Task: estimate the DFT (PBEsol) result for Pb4S2SeTe in Cmmm.
Answer: volume of the unit cell 454.2 Å³, number of atoms in the cell 16 and volume per atom 28.39 Å³

Q: What does optB88-vdW give for Pt3S2Se4 in C2/m (remark: doubtful: it relaxed to a cell whose proportions differ from the given one's by over 8%)?
A: The volume of the unit cell is 379.0 Å³ and the number of formula units Z is 2.

Q: What does r2SCAN meta-GGA give for Nb3B2S2 in P-6m2?
A: The volume of the unit cell is 90.44 Å³, the number of formula units Z is 1 and the volume per atom is 12.92 Å³.

Task: estimate the r2SCAN meta-GGA result for LaZr5N4 in C2/m.
Answer: volume of the unit cell 318.8 Å³ and number of atoms in the cell 20